crystal & symmetry & functional & remark & result \\
\hline
MgBeSi$_2$P$_4$ & I$\bar{4}$, no. 82 & r2SCAN meta-GGA & signs depend on the cell's orientation & second-harmonic coefficient (d14) -34.1 pm/V; second-harmonic coefficient (d31) 6.35 pm/V \\
BaSrZn$_2$O$_2$Se$_2$ & P3m1, no. 156 & r2SCAN meta-GGA & signs depend on the cell's orientation & second-harmonic coefficient (d33) 5.42 pm/V; second-harmonic coefficient (d22) -1.94 pm/V; second-harmonic coefficient (d31) -0.19 pm/V \\
MgGaAlTeSe$_3$ & P1, no. 1 & r2SCAN meta-GGA & signs depend on the cell's orientation & second-harmonic coefficient (d22) 2.86 pm/V; second-harmonic coefficient (d31) 2.10 pm/V; second-harmonic coefficient (d12) 1.58 pm/V; second-harmonic coefficient (d16) 0.19 pm/V \\
AgCuGa$_2$O$_4$ & P$\bar{6}$m2, no. 187 & r2SCAN meta-GGA & signs depend on the cell's orientation & second-harmonic coefficient (d22) 2.60 pm/V \\